compound & symmetry & functional & remark & result \\
\hline
monoclinic Y4NBr3Cl2 & C2/m & HSE06 & - & calculated bandgap energy 0.00 eV \\
C4H4CuN4O6 & Pmna & r2SCAN+rVV10 & - & energy above the hull (EAH) 595 meV/atom; cohesive energy of the solid 4.46 eV per atom; D_calc 2.28 g/cm^3 \\
trigonal Sn4CuAuPd2 & P-3m1 & rev-vdW-DF2 & - & average DOS within approximately ±0.4 eV of the Fermi level 0.362 states/eV per atom \\
orthorhombic Nb2Zr2CO3 & Cmmm & MACE-MPA-0 (machine-learned potential) & doubtful: it relaxed to a cell whose proportions differ from the given one's by over 8% & lowest Γ-point phonon frequency excluding acoustic modes (imaginary reported as negative) -49.41 cm-1 \\
monoclinic RhCuCsBr6 & C2 & r2SCAN+rVV10 shifted to the HSE06 gap & - & calculated absorption onset energy minus bandgap 0.08 eV; direct-transition absorption onset at α = 10 × 10⁴ cm⁻¹ 2.37 eV; 589 nm absorption coefficient due to k-conserving transitions 0.027 per μm; ideal solar cell efficiency η (thickness L = 0.5 μm, direct absorption) 21.1 % \\
rhombohedral AmFr8O6 & R-3 & r2SCAN+rVV10 & - & minimum americium–oxygen bond distance d_min 2.28 angstrom; minimum francium–oxygen bond distance d_min 2.69 angstrom \\
orthorhombic Sc2S3 & Pnma & r²SCAN & - & lattice vibrational free energy at 50 K 41 meV/atom; lattice vibrational free energy at 100 K 38 meV/atom; lattice vibrational free energy at 200 K 25 meV/atom; lattice vibrational free energy at 298 K 1 meV/atom; lattice vibrational free energy at 600 K -112 meV/atom; lattice vibrational free energy at 1000 K -321 meV/atom \\
Ta3O8 & Pmma & r²SCAN & - & minimum tantalum–oxygen bond distance d_min 1.90 angstrom \\